First-principles data

Q: What does DFT-HSE06 give for HfVO4 in P2/c, No. 13?
A: The conventional cell volume is 122.5 Å³, the number of formula units Z is 2 and the volume per atom is 10.21 Å³.

Q: What does DFT-HSE06 give for Ru5Si in Cmmm, No. 65?
A: The conventional cell volume (12 atoms) is 158.6 Å³ and the volume per atom is 13.21 Å³.

Q: What does DFT-r2SCAN give for KMg2Cd2As3 in R-3m, No. 166?
A: The conventional cell volume (hexagonal axes) is 616.1 Å³ and the number of atoms in the cell is 24.

Task: estimate the DFT-r2SCAN result for Hf3C2 in R-3m.
Answer: conventional cell volume (hexagonal axes) 223.5 Å³ and number of formula units Z 3

Q: What does DFT-r2SCAN give for Zr4O in Cmce?
A: The conventional cell volume is 383.8 Å³ and the number of atoms in the cell is 20.

Q: What does PET-OMAD-S (machine-learned potential) give for Ta5Sb3As in Cm?
A: The conventional cell volume is 357.7 Å³ and the number of formula units Z is 2.

Task: estimate the DFT-PBEsol result for rock-salt CdTe in Fm-3m.
Answer: conventional cell volume 216.0 Å³ and number of atoms in the cell 8

Q: What does B3LYP give for BAl6Sb6As in R3m, No. 160?
A: The conventional cell volume (hexagonal axes) is 1165 Å³ and the number of atoms in the cell is 42.

Task: estimate the DFT-PBE result for C15 TaV2.
Answer: conventional cell volume (Z = 8) 364.5 Å³

Q: What does DFT-PBEsol give for Na2ZnHgAs2 in P-4m2, No. 115?
A: The conventional cell volume is 130.6 Å³ and the number of formula units Z is 1.

Q: What does DFT-PBEsol give for ZnMnO3 in Cmcm?
A: The conventional cell volume (Z = 4) is 270.7 Å³.

Q: What does r²SCAN+D3(BJ)-ATM give for TiWGe2Si2 in F222?
A: The conventional cell volume is 345.3 Å³, the number of atoms in the cell is 24 and the volume per atom is 14.39 Å³.

Q: What does DFT-r2SCAN give for Ca2Rh3ZnGa4 in P-4m2?
A: The conventional cell volume is 181.0 Å³ and the number of atoms in the cell is 10.

Q: What does rVV10 give for Th3S3H3IBr2 in Cm, No. 8?
A: The conventional cell volume (24 atoms) is 580.7 Å³.

Q: What does DFT-r2SCAN give for V5AlC2 in Immm, No. 71?
A: The conventional cell volume (16 atoms) is 182.9 Å³.

Task: estimate the r²SCAN+rVV10 result for PbSnO3 in P4mm, No. 99.
Answer: conventional cell volume 68.24 Å³, number of formula units Z 1 and volume per atom 13.65 Å³